We ran r²SCAN on As4Hf2Ni3PdTi (Pm) and found that its nearest neighbours (Ni–As) is 2.32 Å, its nearest neighbours (Pd–As) is 2.51 Å, its nearest neighbours (Hf–As) is 2.59 Å and its nearest neighbours (Ti–As) is 2.64 Å.
We ran r2SCAN+rVV10 on CeCs3Te6U2 (C2/m) and found that its nearest neighbours (U–Te) is 3.20 Å, its nearest neighbours (Ce–Te) is 3.22 Å and its nearest neighbours (Cs–Te) is 3.79 Å.